First-principles data

crystal & space group & case & functional & remark & result \\
\hline
Rb5AuBr4 & I4/mmm & - & HSE & - & calculated minimum direct band gap 3.44 eV; calculated SOC-corrected band gap 3.39 eV; calculated minimum vertical band gap in the presence of SOC 3.39 eV \\
AuNi$_2$Lu$_3$ & P4/mmm & - & MACE-MPA-0 (machine-learned potential) & without LO-TO splitting & highest optical phonon frequency at Γ 114 cm^-1 \\
DyZnPO & R-3m & - & r²SCAN shifted to the HSE06 gap & - & long-wavelength refractive index 2.77; high-frequency relative permittivity 7.65; refractive index n (λ = 589 nm) 2.99; Δn (long-wavelength limit) 0.030; birefringence (λ = 589 nm) 0.017; optical absorption edge at 1 μm⁻¹ (direct transitions only) 2.73 eV \\
Cu2BeGeTe4 & I-4 & - & r²SCAN+rVV10 & - & specific heat at constant volume at 298 K 0.258 J g⁻¹ K⁻¹ \\
Al$_5$PtHf & P4/mmm & - & r²SCAN & - & N(E$_F$) 0.31 per eV per atom \\
C$_{18}$H$_{11}$ClN$_2$S & P-1 & - & r²SCAN+rVV10 & - & m*$_{DOS}$ (electrons) 6.2 mₑ; effective DOS N$_c$ (T = 300 K) 3.9e+20 cm⁻³; spacing of the two lowest CBs 0.21 eV; effective mass (holes) 17 mₑ; effective hole mass for density of states calculations 11 mₑ; effective density of states for holes at T = 300 K 8.6e+20 cm⁻³ \\
Si$_{40}$N$_{40}$O$_{20}$ glass & - & iron substitutional on silicon, mean over sites & HSE & this method missed its lab check in oxides; a learned potential made the glass & vertical (Franck–Condon) 0 → -1 transition level above the VBM 1.94 eV; vertical transition level (0 → -1), depth below the conduction band minimum 2.84 eV; vertical (Franck–Condon) -1 → -2 transition level above the VBM 4.18 eV; vertical transition level (-1 → -2), depth below the conduction band minimum 0.50 eV; vertical (Franck–Condon) -2 → -1 transition level above the VBM 2.18 eV; vertical transition level (-2 → -1), depth below the conduction band minimum 2.50 eV \\
CaTiSi2O7 & C2 & - & r²SCAN & - & elastic modulus c$_{11}$ 298 GPa; elastic modulus c$_{12}$ 99.5 GPa; elastic modulus c$_{13}$ 120 GPa; elastic modulus c$_{22}$ 222 GPa; elastic modulus c$_{23}$ 127 GPa; elastic modulus c$_{33}$ 257 GPa \\
BiZnPt$_5$ & P4/mmm & - & r²SCAN & - & number of electrons in occupied 6p states per Bi atom 3.2; band center ε_6p − E$_F$ of occupied Bi states -4.01 eV \\
GaCuU(10-10) slab & P6$_3$/mmc & 15.8 Å film & GGA-PBEsol & - & work function 4.63 eV \\
CdHgTe$_2$ & P3m1 & lanthanum substitutional on mercury & r²SCAN+rVV10 with HSE06 band edges & - & trap level E$_t$ − E$_v$ (+/0) 0.61 eV; trap depth E$_c$ − E$_t$ (+/0) 0.00 eV \\
Pt$_9$TiSc$_2$ & P4/mmm & - & r²SCAN & - & Bader volume averaged over Sc sites 9.1 Å^3; Bader volume averaged over Ti sites 8.8 Å^3; Bader volume averaged over Pt sites 17.7 Å^3 \\
RbCuTe3 & C2/c & (001) surface, 3.8 Å film & r²SCAN+SOC & - & surface ionisation energy 4.99 eV \\
Sc$_8$Ge$_3$SeS$_4$ & R-3m & - & r²SCAN & - & bulk modulus 89 GPa \\
BiLa$_6$As$_2$Se$_3$ & C2/m & - & r²SCAN+rVV10 & - & ε$_2$^inter(0.5 eV) 14; ε$_2$^inter(0.75 eV) 3.7; ε$_2$^inter(1 eV) 1.5; ε$_2$^inter(1.25 eV) 0.87; ε$_2$^inter(1.5 eV) 0.81; ε$_2$^inter(2 eV) 3.1 \\
CaC2-type cerium dicarbide & - & - & r²SCAN & - & unscreened plasma energy of the conduction electrons 3.20 eV; lowest principal unscreened plasma frequency 2.55 eV; localized surface plasmon resonance quality factor −ε$_1$/ε$_2$ at 633 nm 0.65; solar absorptance of an opaque sample 38 %; visible light transmission (VLT) through a 10 nm film 49 %; mean imaginary part of the interband dielectric function from 800 to 2500 nm 37 \\
lithium terbium polyphosphate & C2/c & - & r²SCAN & - & G-modulus 38.5 GPa; Young's modulus 95.4 GPa; Poisson ratio (ν) 0.24; crystallographic density D$_x$ 3.61 g/cm3; B 59.8 GPa; universal anisotropic index 0.57 \\
dipotassium telluride & Fm-3m & strontium substitutional on potassium, in the growth that favours it most & r²SCAN+rVV10 with HSE06 band edges & - & formation energy with the Fermi level at midgap -0.61 eV \\
cubic HoTe (100)/cuprite Cu$_2$O (111) junction & - & - & r²SCAN+rVV10 & this method failed a lab check: work of separation & work of separation (WoS) 2.43 J/m2 \\
Ca2Au3Ga & Cm & - & r²SCAN & - & elastic modulus c$_{44}$ 19.6 GPa; elastic modulus c$_{55}$ 25.3 GPa; elastic modulus c$_{66}$ 25.5 GPa; elastic modulus c$_{15}$ 7.5 GPa; elastic modulus c$_{25}$ 17.9 GPa; elastic modulus c$_{35}$ 6.5 GPa \\
Sn$_2$Zr$_4$CN & P-3m1 & neutral zirconium vacancy (next to 3 N), 32-atom cell & BLYP & - & electronic DOS in a window of about ±0.4 eV centered on the Fermi energy 0.425 states/eV per atom \\
In$_3$PbNa$_3$Br$_8$ & R-3m & - & r²SCAN+rVV10 & - & average QTAIM charge of Na 0.87 e; average QTAIM charge of Pb 1.17 e; average QTAIM charge of In 0.73 e; average QTAIM charge of Br -0.75 e \\
ZnCdHg$_2$S$_4$ & I-42m & p-type transport & HSE06 with spin–orbit coupling & - & absolute Seebeck coefficient S(T = 300 K) at doping level N = 1e+18 cm⁻³ 543 uV/K; absolute Seebeck coefficient S(T = 300 K) at doping level N = 1e+19 cm⁻³ 347 uV/K; absolute Seebeck coefficient S(T = 300 K) at doping level N = 1e+20 cm⁻³ 169 uV/K; absolute Seebeck coefficient S(T = 300 K) at doping level N = 1e+21 cm⁻³ 62 uV/K \\
P42/mnm Ti2N(110) on P63/mmc Ru(10-10) & - & - & r²SCAN+rVV10 & - & work of separation (WoS) 5.38 J/m2; d$_{min}$ (film–substrate) 2.25 Å; CPD -1.35 eV \\
Li2PbRh2O6 & C2/m & - & r²SCAN & - & V$_{zz}$(Li) -0.153 ×10²¹ V/m²; lithium electric field gradient (EFG) asymmetry parameter 0.95; magnitude of the Li quadrupole coupling constant 0.148 MHz; highest NQR transition frequency for Li 0.084 MHz; V$_{zz}$(Pb) 27.7 ×10²¹ V/m²; lead electric field gradient (EFG) asymmetry parameter 0.79 \\
SnBaN$_2$ & I-42d & - & mBEEF & doubtful: it includes the strain energy of another functional's geometry & formation energy from the elements -0.40 eV atom⁻¹ \\
Pa$_2$IBr$_8$ & C2/m & - & r²SCAN+rVV10 & - & effective mass of electrons 3.80 mₑ \\
C$_8$H$_{18}$Cl$_2$Cu$_2$S$_2$ & P2$_1$/c & - & r²SCAN+rVV10 & - & number of electrons in occupied 3d states per Cu atom 9.8; Cu 3d-band center vs. VBM (occupied states) -1.16 eV; number of electrons in occupied 2p states per C atom 3.3; number of electrons in occupied 1s states per H atom 0.7; H 1s-band center vs. VBM (occupied states) -6.10 eV; number of electrons in occupied 3p states per S atom 4.1 \\
Zr$_2$Hf$_2$C$_3$S & Cmm2 & 2 + 2 superlattice & SevenNet-0 (machine-learned potential) & - & volume 13.9 A^3/atom \\
AuYCaTe$_2$Se & Cmcm & - & r²SCAN & - & bandgap (r2SCAN, SOC not included) 0.96 eV \\
InGdTeSe & R3m & - & r²SCAN+rVV10 & - & formation energy relative to the convex hull 71 meV/atom; cohesive energy per atom 4.32 eV atom⁻¹; crystallographic density D$_x$ 6.38 g/cm3; ΔH$_f$ (incl. SOC) -1.279 eV atom⁻¹ \\
sodium tetrafluoroaurate(III) & I4/mcm & - & r²SCAN & - & formation energy from the elements -1.92 eV atom⁻¹ \\